First-principles data

[DFT-r2SCAN] petalite (AlLiO₁₀Si₄): mean phonon frequency (Li) = 426 cm-1, mean phonon frequency (Al) = 499 cm-1, mean phonon frequency (Si) = 612 cm-1, mean phonon frequency (O) = 526 cm-1
[DFT-r2SCAN] Cu₂Pd₅Ta [I4/mmm]: mean phonon frequency (Ta) = 109 cm-1, mean phonon frequency (Pd) = 151 cm-1, mean phonon frequency (Cu) = 159 cm-1
[DFT-r2SCAN] Ag₂GeS₃ [Imm2]: mean phonon frequency (Ag) = 65 cm-1, mean phonon frequency (Ge) = 191 cm-1, mean phonon frequency (S) = 245 cm-1
[DFT-r2SCAN] AuPSi [R3m]: mean phonon frequency (Au) = 68 cm-1, mean phonon frequency (Si) = 361 cm-1, mean phonon frequency (P) = 346 cm-1